Computed values

## příbramite (CuSbSe2) [Pnma, orthorhombic], Se_{Sb} center, at the allowed chemical potentials that minimize its formation energy
r2SCAN+rVV10 with HSE06 band edges results
defect formation energy ΔH_D,q (q = -1, E_F = E_V): 1.92 eV

## rhombohedral SrCaTeSe [R3m, rhombohedral], Fe_{Ca} center, at the allowed chemical potentials that minimize its formation energy
r2SCAN+rVV10 with HSE06 band edges results
defect formation energy ΔH_D,q (q = +2, E_F = E_V): 1.10 eV
defect formation energy ΔH_D,q (q = +1, E_F = E_V): 0.77 eV
defect formation energy ΔH_D,q (q = 0, E_F = E_V): 1.26 eV
defect formation energy ΔH_D,q (q = -1, E_F = E_V): 3.00 eV
defect formation energy ΔH_D,q (q = -2, E_F = E_V): 5.97 eV

## 2H-WSe2, In_{W} center, at the allowed chemical potentials that minimize its formation energy
r2SCAN+rVV10 with HSE06 band edges results
remark: further charges may be stable
defect formation energy ΔH_D,q (q = +1, E_F = E_V): 3.83 eV
defect formation energy ΔH_D,q (q = 0, E_F = E_V): 3.69 eV
defect formation energy ΔH_D,q (q = -1, E_F = E_V): 4.30 eV

## tetragonal Mg2TiO4 [P4_122, tetragonal], Mg_{Ti} center, at the allowed chemical potentials that minimize its formation energy
r2SCAN with HSE06 band edges results
remark: further charges may be stable
defect formation energy ΔH_D,q (q = 0, E_F = E_V): 3.56 eV
defect formation energy ΔH_D,q (q = -1, E_F = E_V): 4.50 eV
defect formation energy ΔH_D,q (q = -2, E_F = E_V): 6.67 eV

## hexagonal Ba3Sr3Sb2N2 [P6_3/mmc, hexagonal], Li_{Sr} center, at the allowed chemical potentials that minimize its formation energy
r2SCAN+rVV10 with HSE06 band edges results
defect formation energy ΔH_D,q (q = +1, E_F = E_V): 1.61 eV
defect formation energy ΔH_D,q (q = 0, E_F = E_V): 1.35 eV
defect formation energy ΔH_D,q (q = -1, E_F = E_V): 1.35 eV

## tetragonal BaAgSeF [P4/nmm, tetragonal], Ba_{Ag} center, at the allowed chemical potentials that minimize its formation energy
r2SCAN with HSE06 band edges results
remark: further charges may be stable
defect formation energy ΔH_D,q (q = -1, E_F = E_V): 5.99 eV
defect formation energy ΔH_D,q (q = -2, E_F = E_V): 8.79 eV

## monoclinic RbBiCr4O14 [P2_1/c, monoclinic], Bi_{Rb} center, assuming phase equilibrium with the bulk decomposition products
r2SCAN with HSE06 band edges results
remark: further charges may be stable
defect formation energy ΔH_D,q (q = +2, E_F = E_V): -3.02 eV
defect formation energy ΔH_D,q (q = +1, E_F = E_V): -0.81 eV

## palmierite-type Ba3V2O8, O_{i} center, at the allowed chemical potentials that minimize its formation energy
r2SCAN with HSE06 band edges results
defect formation energy ΔH_D,q (q = +2, E_F = E_V): 0.38 eV
defect formation energy ΔH_D,q (q = +1, E_F = E_V): 0.83 eV
defect formation energy ΔH_D,q (q = 0, E_F = E_V): 1.93 eV
defect formation energy ΔH_D,q (q = -1, E_F = E_V): 5.12 eV
defect formation energy ΔH_D,q (q = -2, E_F = E_V): 8.42 eV

## rhombohedral NaDySe2 [R-3m, rhombohedral], Br_{Se} center, at the allowed chemical potentials that minimize its formation energy
r2SCAN+rVV10 with HSE06 band edges results
defect formation energy ΔH_D,q (q = +1, E_F = E_V): -1.75 eV
defect formation energy ΔH_D,q (q = 0, E_F = E_V): 0.83 eV

## monoclinic Zr5Ti7O24 [Pc, monoclinic], Ti_{Zr} center, 2a (0, 0.08, 0), allowed μ_i giving the lowest defect ΔH_f
r2SCAN with HSE06 band edges results
remark: Its formation energy is below zero at every Fermi level, so either the crystal takes up this defect in bulk, or a competing phase that would limit it isn't listed
defect formation energy ΔH_D,q (q = +2, E_F = E_V): -1.81 eV

## orthorhombic Ba(OH)Br [Pnma, orthorhombic], v_{H} center, at the allowed chemical potentials that minimize its formation energy
r2SCAN with HSE06 band edges results
defect formation energy ΔH_D,q (q = +1, E_F = E_V): 0.53 eV
defect formation energy ΔH_D,q (q = 0, E_F = E_V): 1.30 eV
defect formation energy ΔH_D,q (q = -1, E_F = E_V): 3.51 eV

## orthorhombic Na2PbI4 [Cmmm, orthorhombic], v_{I} center, Wyckoff position 4g (0.24, 0, 0), chemical potential limit giving the lowest defect formation energy
r2SCAN+rVV10 with HSE06 band edges results
remark: further charges may be stable
defect formation energy ΔH_D,q (q = +1, E_F = E_V): -0.62 eV
defect formation energy ΔH_D,q (q = 0, E_F = E_V): 1.52 eV
defect formation energy ΔH_D,q (q = -1, E_F = E_V): 4.01 eV

## inverse spinel MgGa2O4 [Imma], N on O's site, site 8i at 0.24 0.25 0.0, in the growth that favours it most
r2SCAN with HSE06 band edges results
defect formation energy ΔH_D,q (q = +1, E_F = E_V): 1.25 eV
defect formation energy ΔH_D,q (q = 0, E_F = E_V): 2.52 eV
defect formation energy ΔH_D,q (q = -1, E_F = E_V): 5.04 eV

## monoclinic Na3Tm2InSe6 [C2/m, monoclinic], H_{i} center, at the allowed chemical potentials that minimize its formation energy
r2SCAN+rVV10 with HSE06 band edges results
defect formation energy ΔH_D,q (q = +1, E_F = E_V): 0.41 eV
defect formation energy ΔH_D,q (q = 0, E_F = E_V): 2.14 eV
defect formation energy ΔH_D,q (q = -1, E_F = E_V): 3.65 eV

## Mg2ZnTe3 [Cc], Te on Zn's site, in the growth that favours it most
r2SCAN+rVV10 with HSE06 band edges results
defect formation energy ΔH_D,q (q = +2, E_F = E_V): 0.69 eV
defect formation energy ΔH_D,q (q = +1, E_F = E_V): 0.99 eV
defect formation energy ΔH_D,q (q = 0, E_F = E_V): 1.79 eV
defect formation energy ΔH_D,q (q = -1, E_F = E_V): 3.52 eV
defect formation energy ΔH_D,q (q = -2, E_F = E_V): 5.33 eV

## tetragonal Cu2MgSiTe4 [I-42m, tetragonal], v_{Mg} center, at the allowed chemical potentials that minimize its formation energy
r2SCAN+rVV10 with HSE06 band edges results
remark: further charges may be stable
defect formation energy ΔH_D,q (q = -1, E_F = E_V): 1.46 eV
defect formation energy ΔH_D,q (q = -2, E_F = E_V): 1.84 eV

## AlInN2 [Pmc21], Pr-for-In substitution, chemical potential limit: equilibrium with host decomposition phases
r2SCAN with HSE06 band edges results
defect formation energy ΔH_D,q (q = +1, E_F = E_V): 1.00 eV
defect formation energy ΔH_D,q (q = 0, E_F = E_V): 1.16 eV

## rhombohedral K2Pb(SO4)2 [R-3m, rhombohedral], vanadium substitutional on lead, at the allowed chemical potentials that minimize its formation energy
r2SCAN with HSE06 band edges results
remark: further charges may be stable
defect formation energy ΔH_D,q (q = +3, E_F = E_V): -2.91 eV
defect formation energy ΔH_D,q (q = +2, E_F = E_V): -2.47 eV
defect formation energy ΔH_D,q (q = +1, E_F = E_V): -1.23 eV
defect formation energy ΔH_D,q (q = 0, E_F = E_V): 1.47 eV

## monoclinic Ca6Sb2AsP [P2_1/c, monoclinic], La_{Ca} center, Wyckoff site 4e at 0.14, 0.19, 0.44, growth conditions giving the lowest defect formation energy
r2SCAN+rVV10 with HSE06 band edges results
remark: further charges may be stable
defect formation energy ΔH_D,q (q = +1, E_F = E_V): -0.29 eV

## monoclinic Ge2SiAs3 [C2/m, monoclinic], N_{As} center, Wyckoff 4i, x = 0.34, y = 0, z = 0.33, growth conditions giving the defect its lowest formation energy
r2SCAN+rVV10 with HSE06 band edges results
defect formation energy ΔH_D,q (q = 0, E_F = E_V): 2.42 eV

## hexagonal LaHPo [P-6m2, hexagonal], La_{i} center, at the allowed chemical potentials that minimize its formation energy
r2SCAN with HSE06 band edges results
remark: further charges may be stable
defect formation energy ΔH_D,q (q = +3, E_F = E_V): 0.22 eV

## cubic Ga8SbAs7 [F-43m, cubic], Mg_{Ga} center, Wyckoff site 16e at 0.62, 0.62, 0.62, growth conditions giving the lowest defect formation energy
r2SCAN with HSE06 band edges results
defect formation energy ΔH_D,q (q = 0, E_F = E_V): 0.80 eV
defect formation energy ΔH_D,q (q = -1, E_F = E_V): 0.83 eV

## MgTa2O6 [P42/mnm], interstitial Mg, in the growth that favours it most
r2SCAN with HSE06 band edges results
remark: further charges may be stable
defect formation energy ΔH_D,q (q = +2, E_F = E_V): -5.73 eV
defect formation energy ΔH_D,q (q = +1, E_F = E_V): -1.85 eV

## tetragonal ZrSiO4 [I4_1/amd, tetragonal], Al_{Si} center, at the allowed chemical potentials that minimize its formation energy
r2SCAN with HSE06 band edges results
remark: further charges may be stable
defect formation energy ΔH_D,q (q = +1, E_F = E_V): 3.00 eV
defect formation energy ΔH_D,q (q = 0, E_F = E_V): 2.27 eV
defect formation energy ΔH_D,q (q = -1, E_F = E_V): 3.30 eV

## delafossite LaCuO2 [R-3m], Co on Cu's site, in the growth that favours it most
r2SCAN with HSE06 band edges results
defect formation energy ΔH_D,q (q = +1, E_F = E_V): 0.04 eV
defect formation energy ΔH_D,q (q = 0, E_F = E_V): 1.29 eV
defect formation energy ΔH_D,q (q = -1, E_F = E_V): 5.14 eV
defect formation energy ΔH_D,q (q = -2, E_F = E_V): 8.49 eV
defect formation energy ΔH_D,q (q = -3, E_F = E_V): 12.60 eV

## tetragonal CsLiHgTe2 [I-4m2, tetragonal], F_{Te} center, at the allowed chemical potentials that minimize its formation energy
r2SCAN+rVV10 with HSE06 band edges results
remark: further charges may be stable
defect formation energy ΔH_D,q (q = +1, E_F = E_V): 0.72 eV
defect formation energy ΔH_D,q (q = -1, E_F = E_V): 3.29 eV

## monoclinic SrTiSiO5 [C2/c, monoclinic], Al_{Ti} center, at the allowed chemical potentials that minimize its formation energy
r2SCAN with HSE06 band edges results
defect formation energy ΔH_D,q (q = 0, E_F = E_V): 1.62 eV
defect formation energy ΔH_D,q (q = -1, E_F = E_V): 2.77 eV

## CsCdP3O9 [Pnma], interstitial Cs, in the growth that favours it most
r2SCAN with HSE06 band edges results
remark: further charges may be stable
defect formation energy ΔH_D,q (q = +1, E_F = E_V): -2.74 eV

## orthorhombic Ag3SbSe4 [Pmn2_1, orthorhombic], Sb_{Ag} center, 2a (0, 0.16, 0), allowed μ_i giving the lowest defect ΔH_f
r2SCAN+rVV10 with HSE06 band edges results
remark: further charges may be stable; From another starting structure this defect rearranged the whole cell, so a lower form exists, its energies are upper limits, and its levels may be wrong
defect formation energy ΔH_D,q (q = +2, E_F = E_V): 0.52 eV
defect formation energy ΔH_D,q (q = +1, E_F = E_V): 1.34 eV
defect formation energy ΔH_D,q (q = 0, E_F = E_V): 2.20 eV

## cubic Hf3GeO8 [P-43m, cubic], Hf_{i} center, at the allowed chemical potentials that minimize its formation energy
r2SCAN with HSE06 band edges results
defect formation energy ΔH_D,q (q = +3, E_F = E_V): -1.88 eV

## rhombohedral Ba3SrZn2W2O12 [R3m, rhombohedral], Li_{Sr} center, at the allowed chemical potentials that minimize its formation energy
r2SCAN with HSE06 band edges results
remark: further charges may be stable
defect formation energy ΔH_D,q (q = +1, E_F = E_V): 2.01 eV
defect formation energy ΔH_D,q (q = -1, E_F = E_V): 3.59 eV

## tetragonal Mg2HgZnS4 [I-42m, tetragonal], v_{Mg} center, at the allowed chemical potentials that minimize its formation energy
r2SCAN with HSE06 band edges results
remark: further charges may be stable
defect formation energy ΔH_D,q (q = +4, E_F = E_V): -0.12 eV
defect formation energy ΔH_D,q (q = +3, E_F = E_V): 0.24 eV
defect formation energy ΔH_D,q (q = +2, E_F = E_V): 0.40 eV
defect formation energy ΔH_D,q (q = +1, E_F = E_V): 1.58 eV
defect formation energy ΔH_D,q (q = 0, E_F = E_V): 2.28 eV
defect formation energy ΔH_D,q (q = -1, E_F = E_V): 3.48 eV